Calculated properties

crystal; symmetry; functional; result
Zr3Te2S4; P3m1; r2SCAN+rVV10; "ε2 at 0.5 eV excluding the intraband (Drude) term 0.14; ε2 at 0.75 eV excluding the intraband (Drude) term 3.9; ε2 at 1 eV excluding the intraband (Drude) term 6.2; ε2 at 1.25 eV excluding the intraband (Drude) term 11; ε2 at 1.5 eV excluding the intraband (Drude) term 21; ε2 at 2 eV excluding the intraband (Drude) term 6.5"
Y3SiSe2; Immm; r²SCAN; "ε2 at 0.5 eV excluding the intraband (Drude) term 4.2; ε2 at 0.75 eV excluding the intraband (Drude) term 1.3; ε2 at 1 eV excluding the intraband (Drude) term 1.1; ε2 at 1.25 eV excluding the intraband (Drude) term 3.5; ε2 at 1.5 eV excluding the intraband (Drude) term 3.4; ε2 at 2 eV excluding the intraband (Drude) term 7.4"
dichromium boride (Cr2B); Pnma; r²SCAN; "ε2 at 0.5 eV excluding the intraband (Drude) term 82; ε2 at 0.75 eV excluding the intraband (Drude) term 61; ε2 at 1 eV excluding the intraband (Drude) term 41; ε2 at 1.25 eV excluding the intraband (Drude) term 31; ε2 at 1.5 eV excluding the intraband (Drude) term 28; ε2 at 2 eV excluding the intraband (Drude) term 25"
Y2Zn7Ga; P-4m2; r²SCAN; "ε2 at 3 eV excluding the intraband (Drude) term 13; ε2 at 5 eV excluding the intraband (Drude) term 7.7"
Nb4VMo5; P4/mmm; r²SCAN; "ε2 at 0.5 eV excluding the intraband (Drude) term 56; ε2 at 0.75 eV excluding the intraband (Drude) term 35; ε2 at 1 eV excluding the intraband (Drude) term 30; ε2 at 1.25 eV excluding the intraband (Drude) term 31; ε2 at 1.5 eV excluding the intraband (Drude) term 29; ε2 at 2 eV excluding the intraband (Drude) term 22"
BaMgPt2Zn; I-4m2; r²SCAN; "ε2 at 0.5 eV excluding the intraband (Drude) term 74; ε2 at 0.75 eV excluding the intraband (Drude) term 52; ε2 at 1 eV excluding the intraband (Drude) term 32; ε2 at 1.25 eV excluding the intraband (Drude) term 23; ε2 at 1.5 eV excluding the intraband (Drude) term 14; ε2 at 2 eV excluding the intraband (Drude) term 13"
Ba2RhAuN; P4/mmm; r2SCAN+rVV10; "ε2 at 0.5 eV excluding the intraband (Drude) term 2.4; ε2 at 0.75 eV excluding the intraband (Drude) term 9.5; ε2 at 1 eV excluding the intraband (Drude) term 13; ε2 at 1.25 eV excluding the intraband (Drude) term 14; ε2 at 1.5 eV excluding the intraband (Drude) term 9.4; ε2 at 2 eV excluding the intraband (Drude) term 9.2"
Tm2MgGe2; P4/mbm; r²SCAN; "ε2 at 3 eV excluding the intraband (Drude) term 15; ε2 at 5 eV excluding the intraband (Drude) term 8.9"
Ti2MnCo; Fm-3m; r²SCAN; "ε2 at 3 eV excluding the intraband (Drude) term 26; ε2 at 5 eV excluding the intraband (Drude) term 10"
Sc2AgIn; P4/mmm; r²SCAN; "ε2 at 3 eV excluding the intraband (Drude) term 9.4; ε2 at 5 eV excluding the intraband (Drude) term 9.5"
NiPtZn3Sn2; P63/mmc; r²SCAN; "ε2 at 3 eV excluding the intraband (Drude) term 16; ε2 at 5 eV excluding the intraband (Drude) term 7.8"
Ca2AuZn; P21/m; r²SCAN; "ε2 at 3 eV excluding the intraband (Drude) term 4.7; ε2 at 5 eV excluding the intraband (Drude) term 4.2"
CaSc6Se8; Fm-3m; r²SCAN; "ε2 at 3 eV excluding the intraband (Drude) term 7.3; ε2 at 5 eV excluding the intraband (Drude) term 6.7"
Pt2CuB; Cmcm; r²SCAN; "ε2 at 0.5 eV excluding the intraband (Drude) term 53; ε2 at 0.75 eV excluding the intraband (Drude) term 40; ε2 at 1 eV excluding the intraband (Drude) term 35; ε2 at 1.25 eV excluding the intraband (Drude) term 26; ε2 at 1.5 eV excluding the intraband (Drude) term 18; ε2 at 2 eV excluding the intraband (Drude) term 27"
CaCr4C4; I4/m; r²SCAN; "ε2 at 0.5 eV excluding the intraband (Drude) term 49; ε2 at 0.75 eV excluding the intraband (Drude) term 37; ε2 at 1 eV excluding the intraband (Drude) term 28; ε2 at 1.25 eV excluding the intraband (Drude) term 24; ε2 at 1.5 eV excluding the intraband (Drude) term 24; ε2 at 2 eV excluding the intraband (Drude) term 17"
radium (Ra); Im-3m; r²SCAN; "ε2 at 3 eV excluding the intraband (Drude) term 3.6; ε2 at 5 eV excluding the intraband (Drude) term 0.86"